DFT results

We ran r²SCAN on SrCoMnN2 (Cmcm) and found that its magnetic moment per formula unit is 0.00 μB. We ran r²SCAN on WMoB (Fmmm) and found that its magnetic moment per formula unit is 0.00 μB. When Co3Pt (I4/mmm) is calculated with PBEsol, the magnetic moment per formula unit is 5.62 μB. We ran HSEsol on glaserite-type rubidium lutetium double phosphate and found that its magnetic moment per formula unit is 0.00 μB. When MnPtO₄ (C2/m) is calculated with HSE06 (remark: another spin order may be lower), the magnetic moment per formula unit is 3.0 μB. When K₂LaTh₅O₁₁N (P3̄m1) is calculated with HSE06, the magnetic moment per formula unit is 0.00 μB. We ran r²SCAN on Rb2KTaSe4 (C2/c) and found that its magnetic moment per formula unit is 0.00 μB. When Sc₇ZrNiCuGe₆ (P1̄) is calculated with r²SCAN, the magnetic moment per formula unit is 0.00 μB. When MnFeBr₆ (R3) is calculated with r²SCAN (remark: another spin order may be lower), the magnetic moment per formula unit is 1.00 μB. When MoGaF₆ (Fm3̄m) is calculated with PBEsol (remark: another spin order may be lower), the magnetic moment per formula unit is 3.00 μB. When chalcopyrite cadmium silicon phosphide is calculated with HSE06+D3, the magnetic moment per formula unit is 0.00 μB. When Hg₂SnF₆ (R3̄) is calculated with r²SCAN, the magnetic moment per formula unit is 0.00 μB.